Simulation summary

Calculations on PtIr<sub>2</sub>Ti<sub>3</sub> in P4/mmm with r2SCAN yield a resistivity times mean free path along worst axis of 17.4 ×10⁻¹⁶ Ω m². Calculations on GaAuU in P6<sub>3</sub>/mmc with r2SCAN yield a resistivity times mean free path along worst axis of 49.9 ×10⁻¹⁶ Ω m². Calculations on CaPdSi in Imm2 with r2SCAN yield a resistivity times mean free path along worst axis of 39.0 ×10⁻¹⁶ Ω m². With r2SCAN, we obtain for Cu<sub>3</sub>Ca<sub>2</sub>Si<sub>5</sub> in Ibam a resistivity times mean free path along worst axis of 106 ×10⁻¹⁶ Ω m². Calculations on Sc<sub>8</sub>AsSe<sub>4</sub>S<sub>3</sub> in R-3m with r2SCAN yield a resistivity times mean free path along worst axis of 27.6 ×10⁻¹⁶ Ω m². With r2SCAN, we obtain for Ga<sub>2</sub>PdIrTi<sub>2</sub> in P-6m2 a resistivity times mean free path along worst axis of 18.1 ×10⁻¹⁶ Ω m². With r2SCAN, we obtain for Mg2HfIr3 in Cmmm a resistivity times mean free path along worst axis of 14.8 ×10⁻¹⁶ Ω m². With r2SCAN, we obtain for Al<sub>9</sub>Rh<sub>2</sub>Sc<sub>3</sub> in Immm a resistivity times mean free path along worst axis of 32.7 ×10⁻¹⁶ Ω m². Calculations on Zn<sub>4</sub>AgPd in Cmmm with r2SCAN yield a resistivity times mean free path along worst axis of 12.6 ×10⁻¹⁶ Ω m². With r2SCAN, we obtain for Au<sub>5</sub>Sc<sub>6</sub> in Immm a resistivity times mean free path along worst axis of 22.9 ×10⁻¹⁶ Ω m². With r2SCAN, we obtain for PdRh<sub>2</sub>MgSc<sub>4</sub> in R-3m a resistivity times mean free path along worst axis of 15.7 ×10⁻¹⁶ Ω m². With r²SCAN+rVV10, we obtain for HfCaSb<sub>2</sub> in R-3m a resistivity times mean free path along worst axis of 71.2 ×10⁻¹⁶ Ω m².